{"compound": "cesium lithium vanadium oxide Cs2LiVO4", "space_group": "Cmc2_1, no. 36", "method": "r2SCAN", "magnetic moment [μB/formula unit]": 0.00}